Simulation summary

Formula & Space group & System & Functional & Remark & Result \\
\hline
ZrTaRu$_{2}$ & P4/mmm & - & r²SCAN & - & mean Bader basin volume (Zr) 12.3 Å³; mean Bader basin volume (Ta) 14.5 Å³; mean Bader basin volume (Ru) 19.5 Å³ \\
InGa$_{5}$P$_{2}$As$_{4}$ & Pm & under biaxial strain of -1.2% in the (001) plane & HSE06 & - & lattice constant a 6.878 Å; lattice constant b 3.964 Å; lattice constant c 9.904 Å; density 5.074 g/cm³; mean distance to the nearest neighbour 2.413 Å; shortest distance from P to its first shell of neighbours 2.373 Å \\
InAlTe$_{3}$ & Cc & evaluated at temperature T = 600 K & r2SCAN+rVV10 & - & median free path (heat carriers) 31 nm; median speed (heat carriers) 1.6 km/s; median lifetime (heat carriers) 18 ps \\
fct CoPt (1 0 1) & - & - & RPBE & on (101), next to Co and Pt & barrier to splitting gaseous H2 in RPBE 0.18 eV; transition-state energy for splitting H2 in RPBE 0.18 eV; energy of H2's fragments side by side in RPBE -0.39 eV \\
TiPtSSe$_{3}$ & Pm & under biaxial strain of +0.75% in the (100) plane & r2SCAN+D3(BJ) & - & volume 21.1 Å³/atom \\
RaSb$_{2}$F$_{12}$ & C2 & - & r2SCAN with spin–orbit coupling & - & valence spin splitting 4 meV; conduction spin splitting 0.00 meV \\
Y$_{3}$GeO$_{7}$ & C222$_{1}$ & - & HSE06 & - & calculated least direct gap 1.64 eV \\
TlCrF$_{4}$ & C2/c & - & r2SCAN+U & - & rms displacement at 298 K (Tl, a) 0.179 Å; rms displacement at 298 K (Tl, b) 0.146 Å; rms displacement at 298 K (Tl, c) 0.208 Å; rms displacement at 298 K (Cr, a) 0.092 Å; rms displacement at 298 K (Cr, b) 0.073 Å; rms displacement at 298 K (Cr, c) 0.077 Å \\
chalcopyrite BeSiAs$_{2}$ & I-42d & Cr$_{\mathrm{Be}}$, growth conditions giving the lowest defect formation energy & r2SCAN with HSE06 band edges & - & formation energy with Fermi level at valence band top (charge +2) 1.14 eV; formation energy with Fermi level at valence band top (charge +1) 1.01 eV; formation energy with Fermi level at valence band top (charge 0) 1.50 eV; formation energy with Fermi level at valence band top (charge -1) 2.76 eV \\
potassium zinc fluoride (100) on top of germanium(100) & - & - & r2SCAN+rVV10 & - & shortest distance across 2.24 Å; interface dipole -0.373 eV \\
indium digermanate & Fd-3m & - & r²SCAN & - & quadrupole coupling size (Ge) 8.62 MHz; highest NQR line (Ge) 1.44 MHz \\
AgCu$_{2}$SnF$_{8}$ & C2/m & - & r2SCAN+U & - & field gradient Vzz (Sn) 1.99 ×10²¹ V/m²; field gradient's asymmetry (Sn) 0.62 \\
MoSe$_{6}$ICl$_{6}$ & P-1 & - & r2SCAN+U+rVV10 & - & energy above hull 47 meV/atom; density 3.94 g/cm³; formation energy with spin-orbit coupling -0.451 eV/atom \\
Ca4Ga5As & P-3m1 & - & r²SCAN & - & formation energy -0.74 eV/atom \\
L12 Pt$_{3}$Ag & - & As$_{\mathrm{Ag}}$, site fraction 1/8 & HSE06 & - & density of states within about 0.4 eV of the Fermi level 0.632 states/eV per atom \\
ordered Hg$_{0.2}$Zn$_{0.4}$Cd$_{0.4}$S$_{0.2}$Te$_{0.8}$ & P1 & P1 chemical order, 56% hetero-pairs & PET-OMat-S (machine-learned potential) & - & transverse speed of sound in a polycrystal 1.724 km/s; elastic Debye temperature 182.2 K \\
MgPd$_{2}$Al$_{9}$ & I4$_{1}$/amd & - & r²SCAN & - & quadrupole coupling size (Pd) 15.3 MHz; highest NQR line (Pd) 4.06 MHz \\
La5Ni5Zn2 & C2/m & - & r²SCAN & - & formation energy -0.26 eV/atom \\
CaAs & P-62m & evaluated at temperature T = 600 K & r2SCAN+rVV10 & - & median free path (heat carriers) 20 nm; median speed (heat carriers) 2.8 km/s; median lifetime (heat carriers) 5.8 ps \\
Y$_{2}$CoZn & P4/mmm & - & r²SCAN & - & unscreened plasma energy of free electrons 3.73 eV; least unscreened plasma energy over polarisations 2.37 eV; lowest plasmon 12.81 eV; sunlight absorbed by an opaque piece 48 %; daylight through a 10 nm film 35 %; width of hyperbolic range 0.00 eV \\
trisilver arsenate & R3c & - & r²SCAN & - & bulk over shear modulus 6.38; longitudinal sound speed 3.77 km/s; transverse sound speed 1.36 km/s; mean sound speed 1.54 km/s; Debye temperature 188 K; minimum lattice thermal conductivity 0.61 W/(m K) \\
V$_{2}$WRu$_{9}$ & R3m & - & r²SCAN & - & plasma frequency 4.17 eV; rms Fermi velocity 2.91 ×10⁵ m/s; resistivity times mean free path 9.48 ×10⁻¹⁶ Ω m²; lowest plasma frequency 4.08 eV; highest plasma frequency 4.21 eV; resistivity times mean free path along best axis 9.33 ×10⁻¹⁶ Ω m² \\
Ti$_{2}$Sn (10-10) & P6$_{3}$/mmc & TiSn termination above 2 Ti & r²SCAN & - & work function 4.20 eV \\
a-Al$_{0.76}$Si$_{0.24}$O$_{0.86}$N$_{0.51}$ & - & - & r2SCAN+rVV10 & a learned potential made the glass; this method failed its lab check; its conductivities tend to be low & Allen-Feldman thermal conductivity (100 K) 0.542 W/(m K); Allen-Feldman thermal conductivity (150 K) 0.868 W/(m K); Allen-Feldman thermal conductivity (200 K) 1.12 W/(m K); Allen-Feldman thermal conductivity (250 K) 1.30 W/(m K); Allen-Feldman thermal conductivity (400 K) 1.62 W/(m K); Allen-Feldman thermal conductivity (500 K) 1.72 W/(m K) \\